Computed values

Formula	Symmetry	Functional	Remark	Result
rhombohedral barium orthoborate	No. 167	r²SCAN	-	electronic permittivity by r2SCAN 3.15
trigonal Al5GaN5P	No. 156	PET-OMAD-S (machine-learned potential)	without LO-TO splitting	highest zone-center phonon frequency 790 cm-1